Calculated properties

## Cr1 Fe2 S4 (space group Cm)
r2SCAN meta-GGA results
remark: doubtful: the cells may be in different spin or electronic states, so their differences needn't come from the stated change
density of states within about 0.2 eV of the Fermi level: 0.396 states/eV per atom

## Ge3Si2C (space group P3m1), -1% biaxial strain in the (10-10) plane
HSE06 hybrid DFT results
density of states within about 0.2 eV of the Fermi level: 0.037 states/eV per atom
energy relative to the unstrained cell: 2.603 meV/atom
mean in-plane stress, positive in tension: -2.325 GPa

## Ag1 Cu2 Ga1 (space group P4/mmm)
SCAN results
density of states within about 0.2 eV of the Fermi level: 0.276 states/eV per atom
mean Fermi velocity: 11.30 10⁵ m/s

## Ga1 Pd1 Sr1 (space group P6̄m2)
vdW-DF3-opt1 results
density of states within about 0.2 eV of the Fermi level: 0.651 states/eV per atom

## Ni2 Ti1 Zr1 (space group Amm2)
vdW-DF3-opt1 results
density of states within about 0.2 eV of the Fermi level: 0.719 states/eV per atom
mean Fermi velocity: 2.513 10⁵ m/s

## Ag2 Au2 In1 (space group C2/m)
r²SCAN+SOC results
density of states within about 0.2 eV of the Fermi level: 0.273 states/eV per atom

## Nb4AlC2P (space group P-6m2), (11-20) surface, 4.8 Å film
r2SCAN meta-GGA results
density of states within about 0.2 eV of the Fermi level: 0.593 states/eV per atom

## L12 Pd₃Au
WC results
remark: doubtful
density of states within about 0.2 eV of the Fermi level: 1.352 states/eV per atom